Zn6CuPt5 (P2/m) was studied in DFT-r2SCAN, where its unscreened intraband plasma energy equals 6.68 eV, its smallest eigenvalue of the unscreened plasma frequency tensor equals 5.79 eV, its energy of the lowest plasmon mode equals 14.98 eV, its plasmonic figure of merit −ε′/ε″ at 633 nm equals 0.50, its solar-weighted absorptance of an optically thick sample equals 33 % and its visible light transmittance of a 10 nm film equals 32 %.

CaMgPd6 (P4/mmm) was studied in DFT-r2SCAN, where its unscreened intraband plasma energy equals 4.60 eV, its plasmonic figure of merit −ε′/ε″ at 633 nm equals 0.17, its solar-weighted absorptance of an optically thick sample equals 39 %, its visible light transmittance of a 10 nm film equals 28 %, its width of the hyperbolic region equals 0.00 eV and its avg. Im ε_inter for λ from 800 to 2500 nm equals 36.

PtV2Nb (P42/mmc) was studied in DFT-r2SCAN, where its unscreened intraband plasma energy equals 2.60 eV, its smallest eigenvalue of the unscreened plasma frequency tensor equals 2.14 eV, its energy of the lowest plasmon mode equals 14.02 eV, its plasmonic figure of merit −ε′/ε″ at 633 nm equals 0.13, its solar-weighted absorptance of an optically thick sample equals 35 % and its visible light transmittance of a 10 nm film equals 13 %.

Ag3SrO4 (Pm-3n) was studied in DFT-r2SCAN, where its unscreened intraband plasma energy equals 2.94 eV, its energy of the lowest plasmon mode equals 1.68 eV, its width of the transparency window above the plasmon equals 0.12 eV, its solar-weighted absorptance of an optically thick sample equals 57 %, its visible light transmittance of a 10 nm film equals 64 % and its avg. Im ε_inter for λ from 800 to 2500 nm equals 11.

VNb (Pm-3m) was studied in DFT-r2SCAN, where its unscreened intraband plasma energy equals 6.60 eV, its energy of the lowest plasmon mode equals 10.60 eV, its solar-weighted absorptance of an optically thick sample equals 35 %, its visible light transmittance of a 10 nm film equals 18 % and its avg. Im ε_inter for λ from 800 to 2500 nm equals 40.

Within DFT-r2SCAN, Ru5Ta4Ge (P4/mmm) is found to have an unscreened intraband plasma energy of 4.67 eV, a smallest eigenvalue of the unscreened plasma frequency tensor of 2.61 eV, an energy of the lowest plasmon mode of 16.50 eV, a solar-weighted absorptance of an optically thick sample of 42 %, a visible light transmittance of a 10 nm film of 19 % and a width of the hyperbolic region of 0.00 eV.

Mg5La3 (Cmmm) was studied in DFT-r2SCAN, where its unscreened intraband plasma energy equals 2.49 eV, its smallest eigenvalue of the unscreened plasma frequency tensor equals 2.05 eV, its energy of the lowest plasmon mode equals 10.61 eV, its plasmonic figure of merit −ε′/ε″ at 633 nm equals 0.36, its solar-weighted absorptance of an optically thick sample equals 39 % and its visible light transmittance of a 10 nm film equals 28 %.

Ga2PtIrCa (P4/nmm) was studied in DFT-r2SCAN, where its unscreened intraband plasma energy equals 4.54 eV, its smallest eigenvalue of the unscreened plasma frequency tensor equals 3.18 eV, its energy of the lowest plasmon mode equals 13.84 eV, its plasmonic figure of merit −ε′/ε″ at 633 nm equals 0.21, its solar-weighted absorptance of an optically thick sample equals 38 % and its visible light transmittance of a 10 nm film equals 22 %.

Within DFT-r2SCAN, Ga5Ni2La4 (P2/m) is found to have an unscreened intraband plasma energy of 2.40 eV, a smallest eigenvalue of the unscreened plasma frequency tensor of 2.22 eV, an energy of the lowest plasmon mode of 12.53 eV, a plasmonic figure of merit −ε′/ε″ at 633 nm of 0.06, a solar-weighted absorptance of an optically thick sample of 41 % and a visible light transmittance of a 10 nm film of 22 %.

CuRhZr4 (Cmmm) was studied in DFT-r2SCAN, where its unscreened intraband plasma energy equals 3.54 eV, its smallest eigenvalue of the unscreened plasma frequency tensor equals 3.28 eV, its energy of the lowest plasmon mode equals 14.93 eV, its plasmonic figure of merit −ε′/ε″ at 633 nm equals 0.17, its solar-weighted absorptance of an optically thick sample equals 37 % and its visible light transmittance of a 10 nm film equals 18 %.

Rh9Mo2V (P4/mmm) was studied in DFT-r2SCAN, where its unscreened intraband plasma energy equals 5.50 eV, its smallest eigenvalue of the unscreened plasma frequency tensor equals 5.33 eV, its energy of the lowest plasmon mode equals 9.62 eV, its plasmonic figure of merit −ε′/ε″ at 633 nm equals 0.09, its solar-weighted absorptance of an optically thick sample equals 27 % and its visible light transmittance of a 10 nm film equals 5 %.

Pd4Hf2ScSi4 (Immm) was studied in DFT-r2SCAN, where its unscreened intraband plasma energy equals 2.56 eV, its smallest eigenvalue of the unscreened plasma frequency tensor equals 2.00 eV, its energy of the lowest plasmon mode equals 17.86 eV, its solar-weighted absorptance of an optically thick sample equals 50 %, its visible light transmittance of a 10 nm film equals 24 % and its width of the hyperbolic region equals 0.00 eV.

Zn4La5Ge (P4/mmm) was studied in DFT-r2SCAN, where its unscreened intraband plasma energy equals 2.82 eV, its smallest eigenvalue of the unscreened plasma frequency tensor equals 2.00 eV, its energy of the lowest plasmon mode equals 11.95 eV, its plasmonic figure of merit −ε′/ε″ at 633 nm equals 0.15, its solar-weighted absorptance of an optically thick sample equals 39 % and its visible light transmittance of a 10 nm film equals 21 %.

Within DFT-r2SCAN, Ga2Ir3Ca (P6/mmm) is found to have an unscreened intraband plasma energy of 5.62 eV, a smallest eigenvalue of the unscreened plasma frequency tensor of 3.79 eV, an energy of the lowest plasmon mode of 5.37 eV, a plasmonic figure of merit −ε′/ε″ at 633 nm of 1.1, a solar-weighted absorptance of an optically thick sample of 32 % and a visible light transmittance of a 10 nm film of 33 %.

Al12Zn3Pd (P4/mmm) was studied in DFT-r2SCAN, where its unscreened intraband plasma energy equals 8.80 eV, its smallest eigenvalue of the unscreened plasma frequency tensor equals 7.55 eV, its energy of the lowest plasmon mode equals 15.88 eV, its plasmonic figure of merit −ε′/ε″ at 633 nm equals 0.98, its solar-weighted absorptance of an optically thick sample equals 13 % and its visible light transmittance of a 10 nm film equals 9 %.

Within DFT-r2SCAN, PdGaAl (F-43m) is found to have an unscreened intraband plasma energy of 8.71 eV, an energy of the lowest plasmon mode of 16.05 eV, a plasmonic figure of merit −ε′/ε″ at 633 nm of 4.4, a solar-weighted absorptance of an optically thick sample of 19 %, a visible light transmittance of a 10 nm film of 57 % and an avg. Im ε_inter for λ from 800 to 2500 nm of 14.

Sr6Pd2Cu (C2/m) was studied in r2SCAN+rVV10, where its unscreened intraband plasma energy equals 3.01 eV, its smallest eigenvalue of the unscreened plasma frequency tensor equals 2.66 eV, its energy of the lowest plasmon mode equals 4.48 eV, its width of the transparency window above the plasmon equals 0.00 eV, its plasmonic figure of merit −ε′/ε″ at 633 nm equals 1.1 and its solar-weighted absorptance of an optically thick sample equals 41 %.

NiLa2Si3 (Fmmm) was studied in DFT-r2SCAN, where its unscreened intraband plasma energy equals 2.65 eV, its smallest eigenvalue of the unscreened plasma frequency tensor equals 2.58 eV, its energy of the lowest plasmon mode equals 14.10 eV, its solar-weighted absorptance of an optically thick sample equals 52 %, its visible light transmittance of a 10 nm film equals 27 % and its width of the hyperbolic region equals 0.00 eV.

Pd6ZrHf (P63/mmc) was studied in DFT-r2SCAN, where its unscreened intraband plasma energy equals 2.87 eV, its smallest eigenvalue of the unscreened plasma frequency tensor equals 2.70 eV, its energy of the lowest plasmon mode equals 9.65 eV, its solar-weighted absorptance of an optically thick sample equals 46 %, its visible light transmittance of a 10 nm film equals 10 % and its width of the hyperbolic region equals 0.00 eV.

Within DFT-r2SCAN, NiAl2 (I4/mcm) is found to have an unscreened intraband plasma energy of 6.99 eV, a smallest eigenvalue of the unscreened plasma frequency tensor of 5.42 eV, an energy of the lowest plasmon mode of 17.75 eV, a plasmonic figure of merit −ε′/ε″ at 633 nm of 0.80, a solar-weighted absorptance of an optically thick sample of 31 % and a visible light transmittance of a 10 nm film of 34 %.

Ni2Y3Si4 (C2/m) was studied in DFT-r2SCAN, where its unscreened intraband plasma energy equals 3.21 eV, its smallest eigenvalue of the unscreened plasma frequency tensor equals 2.26 eV, its energy of the lowest plasmon mode equals 15.69 eV, its plasmonic figure of merit −ε′/ε″ at 633 nm equals 0.05, its solar-weighted absorptance of an optically thick sample equals 49 % and its visible light transmittance of a 10 nm film equals 42 %.

InIrDy (P-62m) was studied in DFT-r2SCAN, where its unscreened intraband plasma energy equals 3.27 eV, its smallest eigenvalue of the unscreened plasma frequency tensor equals 2.66 eV, its energy of the lowest plasmon mode equals 13.93 eV, its plasmonic figure of merit −ε′/ε″ at 633 nm equals 0.11, its solar-weighted absorptance of an optically thick sample equals 42 % and its visible light transmittance of a 10 nm film equals 30 %.

Within DFT-r2SCAN, Rh2GeAs (P21/m) is found to have an unscreened intraband plasma energy of 3.55 eV, a smallest eigenvalue of the unscreened plasma frequency tensor of 2.24 eV, an energy of the lowest plasmon mode of 20.20 eV, a solar-weighted absorptance of an optically thick sample of 50 %, a visible light transmittance of a 10 nm film of 19 % and a width of the hyperbolic region of 0.00 eV.

Within DFT-r2SCAN, ScHfAu6 (C2/m) is found to have an unscreened intraband plasma energy of 4.98 eV, a smallest eigenvalue of the unscreened plasma frequency tensor of 4.20 eV, an energy of the lowest plasmon mode of 11.59 eV, a plasmonic figure of merit −ε′/ε″ at 633 nm of 0.27, a solar-weighted absorptance of an optically thick sample of 40 % and a visible light transmittance of a 10 nm film of 38 %.